Crystal  Space group  Case  experiment  Theory  Remark  Result
La2Ni3Al9  C2/c  -  -  r2SCAN meta-GGA  -  shortest Ni–Al distance 2.54 Å; shortest La–Al distance 3.01 Å
Na1 P2 S6 Tb1  No. 2  -  -  r²SCAN shifted to the HSE06 gap  -  n(589 nm) at 48° from the b axis 2.28; n (λ = 589 nm, E at 38° to a) 2.37; refractive index at 589 nm at 37° to the c axis 2.50
Ge1 O2  No. 46  -  -  r2SCAN meta-GGA  -  main component Vzz of the EFG tensor at Ge -1.37 ×10²¹ V/m²; EFG asymmetry parameter η at the Ge site 0.92; size of the Ge NMR quadrupolar coupling CQ 6.50 MHz; maximum germanium nuclear quadrupole resonance (NQR) frequency 1.01 MHz
Cr2 F8 Fe1 Pb1  No. 2  -  -  r²SCAN+U  -  net magnetic moment μ 0.33 μB/atom
Mo1 Nb7 W4  No. 139  -  -  r2SCAN meta-GGA  -  lowest optical phonon frequency at Γ (imaginary shown as negative) 65.68 cm-1
F6 Fe1 Li1 Rb2  No. 225  -  -  r²SCAN+U  -  enthalpy of formation -2.98 eV atom⁻¹
B1 K1 S2  No. 167  n-type carriers  -  r²SCAN + spin-orbit coupling  -  thermopower at 600 K for a doping level of 1e+18 cm⁻³ -758 μV/K; thermopower at 600 K for a doping level of 1e+19 cm⁻³ -559 μV/K; thermopower at 600 K for a doping level of 1e+20 cm⁻³ -360 μV/K; thermopower at 600 K for a doping level of 1e+21 cm⁻³ -157 μV/K
Al2 Se3  No. 156  2D form, N = 2 layers  -  HSE06+D3(BJ)  doubtful  surface EA 6.99 eV
O3 Sc2(001)  No. 12  -  -  r²SCAN+rVV10  -  surface formation energy 1.13 J m-2
Li2NpO4  Imma  -  Li2NpO4 (phase not stated): formation enthalpy -1828.2 kJ/mol (298.15 K)  r2SCAN meta-GGA  -  enthalpy of formation -2.74 eV atom⁻¹
Li3 Rb1 Te2  No. 12  -  -  r²SCAN+rVV10  -  valence-band hole effective mass at an angle of 5° to c 0.45 m0; mh* (∥ b) 3.1 m0; hole effective mass mh* at 5° from the (100) normal 7.6 m0
Ni5Si2  C2/c  -  -  r2SCAN meta-GGA  -  C_abs/V of a small sphere in water (400–700 nm) 22 μm²/μm³; C_abs/V of a small sphere in water (700–1350 nm) 5.6 μm²/μm³
YTa3O6  C2/m  -  -  r2SCAN meta-GGA  -  net magnetic moment μ 0.00 μB/atom
Li15 Pb4  No. 220  -  -  r2SCAN meta-GGA  -  mean atomic volume 19.4 Å³ per atom
Sc3Zr3TaN8  C2/m  -  -  r2SCAN meta-GGA  -  incompressibility 219 GPa
Ga6 Se1 Te5  No. 36  -  -  HSE06 hybrid DFT  -  theoretical minimum direct band gap 1.38 eV; theoretical E_gap with SO coupling 1.12 eV